Computed values

| Formula | Space group | Theory | Result |
|---|---|---|---|
| MgCa4Te5 | Immm | mBEEF | conventional cell volume 638.7 Å³; number of formula units Z 2; volume per atom 31.93 Å³ |
| Bi16Al31WP16 | C2 | r2SCANh | conventional cell volume (128 atoms) 3255 Å³ |